Computed values

GGA-PBEsol predicts that AsCa2Cu2P (P-6m2) has an atomic volume of 18.7 Å³ per atom.

LDA gives HgMn3Se3Te (P3m1) (remark: not the ground state) a magnetization M of 1.86 Bohr magnetons per atom.

r²SCAN predicts that CsCl-type HoZn has a volume-normalised absorption cross-section of a small spherical particle in water over 400–700 nm of 15 μm²/μm³ and a volume-normalised absorption cross-section of a small spherical particle in water over 700–1350 nm of 6.5 μm²/μm³.

r²SCAN gives the (11-20) Fe2Ga3Mn4 surface (P-3m1) a surface energy σ of 1.46 J m⁻².

r2SCAN+rVV10 gives Bi4HfZr3 (Pmmn) a L* value of 77, an a* of -1, a CIELAB b* of 1 and a colour coordinate C* (CIELAB) of 1.

the study of doping limits (r2SCAN, against HSE06's band edges) predicts that K2O2Zn (Ibam) has an n-type Fermi-level limit below EC of 0.58 eV and a p-type doping limit relative to the valence band maximum of 0.07 eV.

r2SCAN+rVV10 predicts that Sr3V2O8(01-12) on InN(10-10) has a work of separation W_sep of 1.50 J m⁻², a minimum interfacial distance of 2.17 Å and an interfacial dipole of -1.55 eV.

HISS predicts that the (0 0 1) Ni7Pt5 surface (C2/m) (11.0 Å thick layer) (remark: doubtful: the cells may be in different spin or electronic states, so their differences needn't come from the stated change) has a magnetization M of 0.75 Bohr magnetons per atom.

r2SCAN+rVV10 predicts that AgBa2CuP2 (P-6m2) has a formation enthalpy of -0.87 eV/atom.

r2SCAN+rVV10 gives I4NpO12 (P42/n) a zz component of the I electric-field-gradient tensor in its principal axis system of -54.4 ×10²¹ V/m², an EFG asymmetry (I) of 0.27, a magnitude of CQ(I) of 905 MHz and a highest ν_NQR(I) of 267 MHz.

r2SCAN with HSE06 band edges predicts that Mg vacancy in Bi2MgO4 (C2/m) has a N_unpaired (q = +3) of 1, a N_unpaired (q = +1) of 1, a N_unpaired (q = 0) of 0.00 and a N_unpaired (q = -2) of 0.00.

r²SCAN gives SrTi2N3 (Immm) a formation enthalpy of -1.67 eV/atom.

r2SCAN with HSE06 band edges predicts that a sulfur interstitial in MgS4Sc2 (Fd-3m) (under the most favorable growth conditions for the defect) has a defect formation energy at the valence band maximum (q = +2) of 0.47 eV, a defect formation energy at the valence band maximum (q = +1) of 0.84 eV, a defect formation energy at the valence band maximum (q = 0) of 1.34 eV, a defect formation energy at the valence band maximum (q = -1) of 4.40 eV and a defect formation energy at the valence band maximum (q = -2) of 6.56 eV.

r2SCAN+rVV10 gives RbHoSnTe3 (P21/m) (remark: 4f levels left out) a convex hull distance ΔE_hull of 22 meV per atom, a crystal density of 5.51 g/cm^3 and an E_form (SOC) of -1.154 eV/atom.

a dielectric-dependent hybrid + SOC predicts that β-Al0.5In0.5GaO3/β-Al1.5In0.5O3 on β-Al0.5In0.5GaO3(−201) has a conduction band step from β-Al0.5In0.5GaO3 to β-Al1.5In0.5O3 of 0.802 eV, a theoretical energy gap of β-Al0.5In0.5GaO3 of 4.688 eV and a theoretical energy gap of β-Al1.5In0.5O3 of 5.996 eV.

r²SCAN predicts that AsGeSc4Se2 (P2/m) has a PDOS(EF) of scandium 3d orbitals per eV per atom of Sc of 0.42, a PDOS(EF) of germanium 4s orbitals per eV per atom of Ge of 0.001, a PDOS(EF) of germanium 4p orbitals per eV per atom of Ge of 0.075, a PDOS(EF) of arsenic 4s orbitals per eV per atom of As of 0.002, a PDOS(EF) of arsenic 4p orbitals per eV per atom of As of 0.049 and a PDOS(EF) of selenium 4p orbitals per eV per atom of Se of 0.046.

r²SCAN gives CuSiY (P63/mmc) an unscreened Drude plasma energy of 2.87 eV, a lowest bare plasma energy over all polarisations of 2.14 eV, a position of the lowest plasmon resonance of 14.92 eV, a plasmonic quality factor −ε1/ε2 at 633 nm of 0.62, a solar-weighted absorptance of an optically thick sample of 46 % and a light transmittance τv of a 10 nm layer of 47 %.

r²SCAN gives rock-salt LaN (Fm-3m) a lattice constant a of 5.315 Å. As measured, it has a = 5.295 Å (NaCl type).

r2SCAN+rVV10 predicts that CsYCdSe3 (Cmcm) has a me* (DOS) of 0.92 m_0, an electron effective density of states (Nc) at 300 K of 2.2e+19 cm⁻³, an energy distance from the lowest conduction band to the next of 0.11 eV, a hole effective mass of 0.81 m_0, a mh* (DOS) of 1.2 m_0 and an effective density of states for holes at T = 300 K of 3.2e+19 cm⁻³.

r²SCAN predicts that LaS3Tm (P21/m) has an elastic constant C11 of 125 GPa, an elastic constant C12 of 51.9 GPa, an elastic constant C13 of 54.7 GPa, an elastic constant C22 of 152 GPa, an elastic constant C23 of 55.5 GPa and an elastic constant C33 of 126 GPa.

r²SCAN predicts that a dilute Mn impurity in B2CoMg2Rh5 (P4/mbm) (remark: it replaces Co; with a chemical potential of -0.5 eV for the replaced atom) has an E_sol relative to the pure solute element of -1.33 eV.

SevenNet-l3i5 (machine-learned potential) gives BaCo2Si2 (I4/mmm) a shear modulus (VRH average) of 33.47 GPa, a Young's modulus E in the Hill approximation of 86.61 GPa, an elastic stiffness constant C11 of 140.7 GPa, an elastic stiffness constant C12 of 31.97 GPa, an elastic stiffness constant C13 of 51.82 GPa and an elastic stiffness constant C33 of 86.32 GPa.

r²SCAN predicts that AgAu4Pd3 (C2/m) has an atomic volume of 16.5 Å³ per atom.

LC-ωPBE gives Ca2GaIO6 (R3) a theoretical lowest direct band-gap energy E_dir of 10.15 eV, a shear modulus (VRH average) of 31.69 GPa, a Young's modulus E in the Hill approximation of 80.92 GPa, an elastic stiffness constant C11 of 143.0 GPa, an elastic stiffness constant C12 of 59.07 GPa and an elastic stiffness constant C13 of 31.35 GPa.